Simulation summary

- elpasolite Cs<sub>2</sub>KBiCl<sub>6</sub>: r²SCAN+rVV10 total spin moment per formula unit 0.00 μB
- B20 FeGe: DFT-r2SCAN total spin moment per formula unit 0.00 μB